Computed values

Formula  Symmetry  Case  Method  Remark  Result
intermetallic TaRu7  P-6m2, #187  -  r2SCAN  -  states at the Fermi level 1.02 per eV per atom
intermetallic Ba2Au2GaSn  Pmc2_1, #26  superlattice period 1 + 1  r2SCAN  -  calculated band gap 0.0 eV
YCuSb2 (yttrium copper antimonide)  P4/nmm, #129  (001)-oriented surface, terminated by a half layer of Sb over Y  r2SCAN  -  work function 4.8 eV
D019 Fe3Ga  -  ε_[0001] = +1.6%, uniaxial  HISS  -  calculated band gap 0.0 eV
Nd(OH)2Cl  P21/m  -  r2SCAN  -  elastic constant (C44) 38.5 GPa; elastic constant (C55) 14.5 GPa; elastic constant (C66) 47.5 GPa; elastic constant (C15) -5.0 GPa; elastic constant (C25) 4.2 GPa; elastic constant (C35) -2.1 GPa
Ta5Si (tantalum silicide)  Cmmm, #65  -  r2SCAN  -  unscreened plasma energy of free electrons 3.76 eV; least unscreened plasma energy over polarisations 3.22 eV; lowest plasmon 21.74 eV; plasmonic quality −ε1/ε2 at 633 nm 0.05; sunlight absorbed by an opaque piece 40 %; daylight through a 10 nm film 19 %
Ca3V5O12  R-3c  -  r²SCAN+U  -  net magnetic moment 0.3 μB/atom
ZrTi2Ni9  R-3m  -  r²SCAN with spin–orbit coupling  The undoped crystal's own electrons and holes change the coefficient by 10 μV/K or more up to 10²¹ per cm³ at 300 K, up to 10²¹ at 600 K and up to 10²¹ at 900 K, and the second set's often at heavier doping and lower temperature too. Those values, of which some even have their sign reversed, hang on the overlap, and on giving electrons and holes the same relaxation time. HSE06 gives these bands no gap  undoped Seebeck coefficient with scattering by density of states (300 K) 71 μV/K; undoped Seebeck coefficient with scattering by density of states (600 K) 88 μV/K; undoped Seebeck coefficient with scattering by density of states (900 K) 76 μV/K